crystal & symmetry & system & theory & remark & result \\
\hline
ordered Sn$_{0.5}$Si$_{0.5}$O$_{2}$ & Cmmm & - & SevenNet-l3i5 (machine-learned potential) & - & formation energy -2.0 eV atom⁻¹ \\
hexagonal tungstic oxide & P6/mmm & manganese on the tungsten site, 1 in every 6 substituted & PBEsol & - & ΔE$_{sub}$ 5.8 eV \\
CaAg2SnSe4 & I222 & - & r2SCAN and r2SCAN+rVV10 & - & static k value 15 \\
ordered AgCl$_{0.5}$Br$_{0.5}$ & I$\bar{4}$2d & iodine on the chlorine site, 1 in every 8 substituted & r2SCAN & - & ΔE$_{sub}$ 0.3 eV \\
CsK$_{2}$BiF$_{6}$ & R3 & - & r2SCAN & - & static k value 7 \\
Ti5AuZn4 & Pmmm & - & r2SCAN & - & formation energy -0.3 eV atom⁻¹ \\
V$_{2}$CrMn$_{5}$B$_{2}$ & P4/mbm & - & r2SCAN+SOC & - & MCA constant 1.43 MJ/m³; E$_{MAE}$ 0.12 meV per magnetic atom; magnetocrystalline anisotropy field μ₀H_A 6.2 T; κ (magnetic hardness) 2.33; theoretical maximum energy product 66 kJ/m³; spin-only magnetisation 0.58 T \\
Zn4P6N12S & I-43m & Mn on Zn's site & r2SCAN with HSE06 band edges & - & zero-phonon line for electron capture in charge state +1 4.87 eV; lattice reorganization energy λ (e⁻ capture, initial q = +1) 0.48 eV; average phonon energy ⟨ħω⟩ for electron trapping at a defect of charge +1 91 meV; lower bound on the electron–phonon coupling strength (Huang–Rhys S) for electron capture at defect charge +1 5.3; vertical emission energy for radiative electron capture by the +1 state 4.39 eV \\
SrY4Rh5 & P4/mmm & - & r2SCAN & - & interband imaginary permittivity ε″ at 0.5 eV 60; interband imaginary permittivity ε″ at 0.75 eV 37; interband imaginary permittivity ε″ at 1 eV 30; interband imaginary permittivity ε″ at 1.25 eV 19; interband imaginary permittivity ε″ at 1.5 eV 14; interband imaginary permittivity ε″ at 2 eV 9.7 \\
Cu$_{2}$MnS$_{2}$ & C2 & temperature: 300 & r2SCAN & without scattering by spins & r2SCAN-BTE phonon thermal conductivity at 300 K, maximised over all directions 1.30 W/(m·K); isotopically pure average lattice thermal conductivity at 300 K (r2SCAN, BTE) 1.18 W/(m·K); lattice thermal conductivity along the a axis at 300 K from the Boltzmann transport equation with r2SCAN 1.29 W/(m·K); phonon thermal conductivity along b at 300 K from r²SCAN Boltzmann transport calculations 1.30 W/(m·K); phonon thermal conductivity along the c axis at 300 K from r2SCAN Boltzmann transport calculations 0.93 W/(m·K) \\
β-BaZn2As2 & I4/mmm & - & r2SCAN+SOC & The undoped crystal's own electrons and holes change the coefficient by 10 μV/K or more up to 10¹⁹ per cm³ at 300 K, up to 10²⁰ at 600 K and up to 10²⁰ at 900 K, and the second set's often at heavier doping and lower temperature too. Those values, of which some even have their sign reversed, hang on the overlap, and on giving electrons and holes the same relaxation time. r2SCAN can close a real gap. HSE06 gives these bands a gap of 0.27 eV & carrier concentration n = p in the undoped material at 300 K 5.2e+18 cm⁻³; carrier concentration n = p in the undoped material at 600 K 1.5e+19 cm⁻³; carrier concentration n = p in the undoped material at 900 K 3.1e+19 cm⁻³ \\
Cs$_{2}$Na(CO$_{3}$)$_{2}$ & R$\bar{3}$m & - & r2SCAN & - & magnetic polarization J 0.065 T; spin polarisation P(E$_{F}$) -100 % \\
Nb6FeP2 & P-62m & - & r2SCAN & - & formation energy -0.5 eV atom⁻¹ \\
Tb$_{2}$TiO$_{5}$ & Pnma & 600 K & r2SCAN & - & third-order force as a percentage of the second-order force for classical thermal displacements 20; percentage of the inverse lifetime of heat-carrying phonons due to four-phonon collisions 7; wave-like tunneling share of κ$_{L}$ in percent 18 \\
Ba$_{5}$AgP & P2$_{1}$/m & - & r2SCAN & - & EFG tensor eigenvalue V$_{zz}$ for Ag -4.08 ×10²¹ V/m²; electric field gradient asymmetry η at the silver nucleus 0.49; EFG tensor eigenvalue V$_{zz}$ for P 0.44 ×10²¹ V/m²; electric field gradient asymmetry η at the phosphorus nucleus 0.14 \\
Na$_{3}$Al$_{5}$Se$_{8}$ & P422 & - & r2SCAN & - & formation energy -1.0 eV atom⁻¹ \\
C$_{10}$H$_{8}$Cl$_{2}$Cu$_{2}$N$_{2}$ & P$\bar{1}$ & - & r2SCAN+rVV10 shifted to the HSE06 gap & - & long-wavelength limit of the optical refractive index n$_{∞}$ 1.93; electronic contribution to the dielectric constant 3.71; real refractive index (589 nm) 2.02; optical birefringence (λ → ∞) 0.411; birefringence Δn at 589 nm 0.474; optical absorption edge at 1 μm⁻¹ (direct transitions only) 3.13 eV \\
Sc$_{2}$InIO$_{8}$ & Cmmm & - & r2SCAN & - & electron effective mass for density of states calculations 0.69 mₑ; effective conduction band density of states (300 K) 1.4e+19 cm⁻³; energy separation between the two lowest conduction bands 2.78 eV; effective mass of holes 2.0 mₑ; hole density-of-states effective mass 1.9 mₑ; effective density of states in the valence band at 300 K 6.7e+19 cm⁻³ \\
ordered Sr$_{0.25}$Ca$_{0.75}$Se & Imma & - & PET-OMat-S (machine-learned potential) & - & Debye temperature Θ$_{D}$ from the average sound velocity 304.7 K \\
SrPu2Se4 & Cmcm & - & r2SCAN+rVV10 & - & magnetic polarization J 0.29 T \\
Zr$_{2}$TcAl$_{3}$(21$\bar{3}$0) slab & P6$_{3}$/mmc & - & r2SCAN & - & surface energy 1.9 J/m^2 \\
zinc silicate (Zn$_{2}$SiO$_{4}$) & I$\bar{4}$2d & zinc antisite on the silicon site, Δμ at the growth limit of lowest defect ΔH$_{f}$ & r2SCAN with HSE06 band edges & further charges may be stable & formation energy E$_{f}$ of the defect with charge -1 for a Fermi level at the top of the valence band 5.89 eV; formation energy E$_{f}$ of the defect with charge -2 for a Fermi level at the top of the valence band 8.77 eV \\
BaIr2O6 & P-31m & - & r2SCAN & - & magnetization M 0.0 μB per atom \\
β-silicon nitride & - & sulfur diffusing interstitially, neutral & RPA+ on HSE06's orbitals & this method missed its lab check & E$_{m}$ along [0 0 1] 0.70 eV \\